Simulation summary

r2SCAN+rVV10 gives CaGeSe2 (Pmn21) a maximum phonon frequency of 253 cm-1, a maximum ωLO(Γ) of 241 cm-1, an average phonon frequency of 133 cm-1, a Debye temperature from the first moment of the phonon density of states of 254 K, a widest gap in the phonon density of states of 0 cm-1 and a vibrational zero-point energy of 24.7 meV atom⁻¹.
r2SCAN meta-GGA gives KSn4(PO4)3 (R3c) a maximum phonon frequency of 1115 cm-1, a maximum ωLO(Γ) of 1115 cm-1, an average phonon frequency of 421 cm-1, a Debye temperature from the first moment of the phonon density of states of 808 K, a widest gap in the phonon density of states of 349 cm-1 and a vibrational zero-point energy of 78.3 meV atom⁻¹.
r2SCAN meta-GGA predicts that Nd4O4Se3 (Amm2) has a maximum phonon frequency of 560 cm-1, a maximum ωLO(Γ) of 524 cm-1, an average phonon frequency of 230 cm-1, a Debye temperature from the first moment of the phonon density of states of 441 K, a widest gap in the phonon density of states of 80 cm-1 and a vibrational zero-point energy of 42.7 meV atom⁻¹.
r2SCAN meta-GGA gives molybdenum(VI) oxide (P4/nmm) (remark: has imaginary modes; may be too low, without LO-TO splitting) a maximum phonon frequency of 1046 cm-1.